First-principles data

Task: estimate the PET-OMAD-S (machine-learned potential) result for Ga₂NP (No. 156).
Answer: unit cell volume (Z = 1) 61.96 Å³

Task: estimate the r2SCAN result for BaPt₃O₄ (No. 223).
Answer: unit cell volume 214.1 Å³ and number of atoms in the cell 16

Task: estimate the PBE result for Co2BeAl2 (I4/mmm).
Answer: unit cell volume 113.0 Å³, number of atoms in the cell 10 and volume per atom 11.30 Å³

Q: What does PET-MAD-S 1.6 (machine-learned potential) give for Ti3CN2 (P-3m1)?
A: The unit cell volume (6 atoms) is 58.73 Å³ and the volume per atom is 9.789 Å³.

Q: What does PBEsol give for CaCuSnO₄ (No. 107)?
A: The unit cell volume (14 atoms) is 163.1 Å³.

Q: What does PET-OMat-S (machine-learned potential) give for ordered TiGa₀.₅Al₀.₅ (No. 65)?
A: The unit cell volume is 127.8 Å³, the number of atoms in the cell is 8 and the volume per atom is 15.97 Å³.

Task: estimate the LDA result for CoNiCd₂ (No. 123).
Answer: unit cell volume (4 atoms) 56.09 Å³

Q: What does GAM give for chalcopyrite AgAlSe₂?
A: The unit cell volume (16 atoms) is 427.4 Å³.